Calculated properties

With WC, we obtain for rhombohedral S3SbTl3 [R3m, #160] a conventional cell volume (hexagonal axes) of 556.3 Å³ and a number of formula units Z of 3.
With r²SCAN, we obtain for tetragonal BaNi2SbSn [P4/nmm, #129] a cell volume V (10 atoms) of 218.7 Å³.